Calculated properties

With r2SCAN, we obtain for Cs2RbK3Sb2 [P-4m2] a conventional cell volume of 330.6 Å³, a number of formula units Z of 1 and a volume per atom of 41.33 Å³.

Calculations on YbNi4P2 [P42/mnm] with r2SCAN yield a unit cell volume of 175.4 Å³ and a number of formula units Z of 2.

Calculations on AgBiO3 [R-3] with r2SCAN yield a volume of the unit cell (hexagonal axes) of 441.6 Å³ and a number of atoms in the cell of 30.

With BLYP, we obtain for MgGeN2 (magnesium germanium nitride) [R3m] a cell volume V (hexagonal axes, Z = 3) of 156.3 Å³.

Calculations on CsRbCl2 [Fm-3m] with r²SCAN+rVV10 yield a cell volume of 510.9 Å³ and a number of atoms in the cell of 16.

With PBEsol, we obtain for Cd2HgZnSeTe3 [Pmm2] a unit cell volume of 249.5 Å³ and a number of atoms in the cell of 8.

Calculations on BaNi2P2 [I4/mmm] with HSE06 yield a unit cell volume (10 atoms) of 185.3 Å³.

Calculations on Co3IrNi [Cm] with r2SCAN yield a unit-cell volume of 116.1 Å³ and a number of formula units Z of 2.

With optPBE-vdW, we obtain for KHCl2 [R-3m] a conventional cell volume (hexagonal axes, Z = 3) of 367.6 Å³ and a volume per atom of 30.63 Å³.

Calculations on Co6HfZr2Si6 [Fmmm] with SevenNet-0 (machine-learned potential) yield a volume of the conventional unit cell of 811.2 Å³ and a number of atoms in the cell of 60.

With r2SCAN, we obtain for Ti3TcZn2 [P-3m1] a unit-cell volume (6 atoms) of 90.42 Å³.

Calculations on MnNi7 [Fm-3m] with r2SCAN yield a unit cell volume of 346.6 Å³ and a number of formula units Z of 4.